Computed values

Compound, Symmetry, Theory, Result
Ca4Sb2N, I4/mmm, r2SCAN+rVV10, ρ × λ (worst axis) 46.2 ×10⁻¹⁶ Ω m²
Ti3MnIr4, P4/mmm, DFT (r2SCAN), ρ × λ (worst axis) 21.4 ×10⁻¹⁶ Ω m²; spin polarization of the current 22 %
Sc6NiPd5, Immm, DFT (r2SCAN), ρ × λ (worst axis) 9.70 ×10⁻¹⁶ Ω m²
Ca2Co12P7, P-6, DFT (r2SCAN), ρ × λ (worst axis) 115 ×10⁻¹⁶ Ω m²; spin polarization of the current 48 %
BaPd4P2, P42/mnm, DFT (r2SCAN), ρ × λ (worst axis) 17.4 ×10⁻¹⁶ Ω m²
Ca2FeIrO6, C2/m, r2SCAN+U, ρ × λ (worst axis) 33.4 ×10⁻¹⁶ Ω m²; spin polarization of the current -100 %
Mg5PtAu4, P4/mmm, DFT (r2SCAN), ρ × λ (worst axis) 11.4 ×10⁻¹⁶ Ω m²
NbRuPd, Cmcm, DFT (r2SCAN), ρ × λ (worst axis) 28.3 ×10⁻¹⁶ Ω m²
Au4InGeSb2, Fmmm, DFT (r2SCAN), ρ × λ (worst axis) 9.17 ×10⁻¹⁶ Ω m²
Y3Sc2Rh3, Cmcm, DFT (r2SCAN), ρ × λ (worst axis) 46.1 ×10⁻¹⁶ Ω m²
RhIr2, P4/mmm, DFT (r2SCAN), ρ × λ (worst axis) 4.92 ×10⁻¹⁶ Ω m²
NbNiRuRh, Pmmm, DFT (r2SCAN), ρ × λ (worst axis) 12.2 ×10⁻¹⁶ Ω m²; spin polarization of the current -5 %
Ag6MnF12, R-3, r2SCAN+U, ρ × λ (worst axis) 137 ×10⁻¹⁶ Ω m²; spin polarization of the current 100 %
AgBiSn2Te4, P2/m, r2SCAN+rVV10, ρ × λ (worst axis) 130 ×10⁻¹⁶ Ω m²
BaLa5In4, P4/mmm, DFT (r2SCAN), ρ × λ (worst axis) 159 ×10⁻¹⁶ Ω m²
YMg4Rh2, P42/mnm, DFT (r2SCAN), ρ × λ (worst axis) 17.3 ×10⁻¹⁶ Ω m²
La2CuZn3Al4, P-4m2, DFT (r2SCAN), ρ × λ (worst axis) 22.1 ×10⁻¹⁶ Ω m²
Sr5Ca, Pmmn, DFT (r2SCAN), ρ × λ (worst axis) 29.7 ×10⁻¹⁶ Ω m²; spin polarization of the current 15 %
PdAuIn4, P4/mmm, DFT (r2SCAN), ρ × λ (worst axis) 12.2 ×10⁻¹⁶ Ω m²
Ho2Au2Sn, P42/mnm, DFT (r2SCAN), ρ × λ (worst axis) 39.8 ×10⁻¹⁶ Ω m²
Sc3Au5, P4/mmm, DFT (r2SCAN), ρ × λ (worst axis) 18.0 ×10⁻¹⁶ Ω m²
Ca2PtBi, P4/mmm, r2SCAN+rVV10, ρ × λ (worst axis) 48.4 ×10⁻¹⁶ Ω m²
BaRh2In9, P6/mmm, DFT (r2SCAN), ρ × λ (worst axis) 47.6 ×10⁻¹⁶ Ω m²
K2PaPuSe4, P2/m, r2SCAN+rVV10, ρ × λ (worst axis) 240 ×10⁻¹⁶ Ω m²; spin polarization of the current 100 %